formula & theory & remark & result \\
\hline
a-Al$_{2}$O$_{3}$/1L MoTe$_{2}$ insulator-semiconductor interface & r2SCAN with hybrid band edges & a learned potential made the glass; this method failed its lab check & electron tunneling barrier 1.482 eV; hole tunneling barrier 4.395 eV \\
TaNi$_{2}$Ga/c-BN(110) Schottky contact & r2SCAN with HSE06 band edges & this method failed its lab check & φ$_{Bn}$ 3.02 eV; φ$_{Bp}$ 2.76 eV \\